Calculated properties

Mn₅B₂P in I4/mcm, tetragonal, double counting: fixed, kelvin: 600 by PBEsol+DMFT at 600 K with a fixed double counting → magnetic ions' share of the states at the poorer edge of the gap by DMFT, taken as 0 if there is no gap or a wide band sets it 0.0 %
HoThSbO₂ in I4mm, tetragonal by DFT-r2SCAN → formation energy -3.0 eV/atom
ScCoGa in Pnma, orthorhombic by DFT-r2SCAN → formation energy -0.5 eV/atom
TiSiN in I-4m2 by PET-OMAD-S (machine-learned potential) → formation energy -0.7 eV/atom